At the CHGNet 0.3.0 (machine-learned potential) level, TiCoGa5 (space group P4/mmm) shows a cell volume V of 108.3 Å³ and a number of atoms in the cell of 7.
At the PBE level, CsMoH3 (space group Pm-3m) (remark: doubtful) shows a volume of the conventional unit cell (5 atoms) of 77.34 Å³.
According to r2SCAN+rVV10, HgSn3SbAs (space group P21/m) has a cell volume of 316.8 Å³ and a number of atoms in the cell of 12.
At the PET-OMat-S (machine-learned potential) level, NbRh (space group P4/mmm) shows a cell volume of 32.02 Å³ and a number of formula units Z of 1.
According to HSE12s, MgLaCu2 (space group Fm-3m) has a cell volume (16 atoms) of 339.4 Å³ and a volume per atom of 21.22 Å³.
According to PBE, TiZrCrN3 (space group P3m1) has a conventional cell volume of 60.87 Å³ and a number of formula units Z of 1.
According to PBEsol, PtCo3Si4 (space group Amm2) has a cell volume (16 atoms) of 188.0 Å³.
At the r2SCAN level, Rb5In4I9 (space group I4/mmm) shows a cell volume (Z = 2) of 1695 Å³ and a volume per atom of 47.08 Å³.
According to r2SCAN+rVV10, Er2TeSe (space group R3m) has a cell volume V (hexagonal axes) of 301.1 Å³ and a number of formula units Z of 3.
At the PET-OMat-S (machine-learned potential) level, HgSnBi2 (space group R3m) shows a volume of the unit cell (hexagonal axes) of 486.9 Å³, a number of atoms in the cell of 12 and a volume per atom of 40.58 Å³.
According to LDA, InTlS2-III (space group P63/mmc) has a cell volume of 182.2 Å³, a number of formula units Z of 2 and a volume per atom of 22.77 Å³.
At the LDA level, CdI2-type MgCl2 shows a conventional cell volume of 62.79 Å³, a number of atoms in the cell of 3 and a volume per atom of 20.93 Å³.
According to PBEsol, YScAuGa (space group F-43m) has a cell volume V of 330.7 Å³, a number of atoms in the cell of 16 and a volume per atom of 20.67 Å³.
At the r2SCAN level, CaV2O5 (space group Pmmn) (remark: not the ground state) shows a unit cell volume (16 atoms) of 200.6 Å³ and a volume per atom of 12.54 Å³.
According to GFN1-xTB (tight binding), Ga8P7As (space group P3m1) has a unit cell volume (16 atoms) of 363.0 Å³.
According to PBEsol, ordered Sn0.5Ge0.5O2 (space group P-421m) has a unit cell volume (12 atoms) of 129.1 Å³.
At the r2SCAN level, TiIn3N4 (space group Pm) shows a volume of the conventional unit cell (8 atoms) of 120.0 Å³.
According to r2SCAN, TiNb11 (space group P2/m) has a unit cell volume (Z = 1) of 215.3 Å³.
At the r2SCAN+rVV10 level, Yb5PtSe4 (space group I4/m) shows a cell volume V of 484.0 Å³ and a number of formula units Z of 2.
At the vdW-DF2 level, Rb2Zn3(SeO3)4 (space group P21/c) shows a unit cell volume (Z = 4) of 1548 Å³ and a volume per atom of 18.43 Å³.
At the GAM level, Mg3Y3PdSi2 (space group P-62m) shows a unit cell volume (Z = 1) of 189.1 Å³ and a volume per atom of 21.01 Å³.
According to r2SCAN, Rb2CaTiF6 (space group Fm-3m) has a unit cell volume of 655.6 Å³ and a number of atoms in the cell of 40.
At the MS-PBEl level, cubic BaZrO3 (space group Pm-3m) shows a unit cell volume of 75.47 Å³ and a number of atoms in the cell of 5.
At the PBEsol level, rock-salt SrSe (space group Fm-3m) shows a unit-cell volume of 237.8 Å³ and a number of formula units Z of 4.